| Formula | Space group | Theory | Remark | Net magnetic moment per formula unit [μB] |
|---|---|---|---|---|
| monoclinic AgClSb2Te3 | P21/m | r²SCAN+rVV10 | - | 0.00 |
| monoclinic F4HN | P21 | rev-vdW-DF2 | - | 0.00 |
| orthorhombic C3ScZr2 | Immm | r2SCAN meta-GGA | - | 0.00 |
| monoclinic CCd2Cl2N2 | C2/m | r2SCAN meta-GGA | - | 0.00 |
| rhombohedral S4Sn3Ta2 | R-3m | vdW-DF3-opt2 | - | 0.00 |
| orthorhombic Al2O6W | Pbcn | r²SCAN+U | - | 0.00 |
| tetragonal Ba4CaHg2Si2 | I4/mcm | r²SCAN+rVV10 | - | 0.00 |
| orthorhombic FeGa2Pt4 | Ibam | r2SCAN meta-GGA | - | 0.00 |
| trigonal CSn2Zr2 | P-3m1 | r2SCAN meta-GGA | - | 0.00 |
| cubic Laves phase PuNi2 | Fd-3m | r2SCAN meta-GGA | - | 0.00 |
| trigonal GaGeO3 | P-31m | r2SCAN meta-GGA | - | 0.00 |
| wolframite NiO4W | - | PBEsol+SOC | other calculations of this phase find no net moment | 2.00 |
| tetragonal As2GeNi7 | I4/mmm | r2SCAN meta-GGA | - | 0.00 |
| tetragonal Al4CoFe3 | P4/mmm | rMS-RPBEl | other calculations of this phase find no net moment | 1.76 |
| Zn2SeCl2 | C2 | r²SCAN+rVV10 | - | 0.00 |
| Heusler AlCo2Nb | Fm-3m | r2SCAN meta-GGA | - | 2.0 |
| Tl-2212 (Ba2CaCu2O8Tl2) | - | r²SCAN+U | in its own antiferromagnetic order | 0.00 |
| Mo3CrN4 | P2/m | DFT (PBE) | - | 0.15 |
| orthorhombic B2Mn4TaTi | Amm2 | r2SCAN meta-GGA | doubtful; another spin order may be lower | 8.72 |
| rhombohedral CaCu3Mn3O12Ru | R-3 | r2SCAN meta-GGA | - | 8.29 |
| KLi3S2 | P-3m1 | r²SCAN+rVV10 | - | 0.00 |
| monoclinic Co2Hf3Sn4 | Cm | DFT (PBE) | - | 0.00 |
| hexagonal GaIn3Zr5 | P63/mcm | r2SCAN meta-GGA | - | 0.00 |
| tetragonal CuNNi2Pt | P4/mmm | r2SCAN meta-GGA | the magnetic order is undecided | 1.07 |
| BaLa6Hf14N21 | P-3 | r2SCAN meta-GGA | - | 0.00 |
| monoclinic Al7Mn5Zr | Cm | r2SCAN meta-GGA | - | 0.00 |
| VO | F-43m | r²SCAN+SOC | not the ground state | 2.38 |
| tetragonal FeGaNV2 | P4/mmm | r2SCAN meta-GGA | another spin order may be lower | 1.59 |
| orthorhombic AlGd2 | Pnma | r2SCAN meta-GGA | - | 15.3 |
| cubic Au4Mg3Y | Im-3m | DFT (PBE) | - | 0.00 |
| tetragonal Si4TaW | P4/mmm | rev-vdW-DF2 | - | 0.00 |
| monoclinic Mn2O7W | C2/c | r²SCAN+U+rVV10 | - | 0.00 |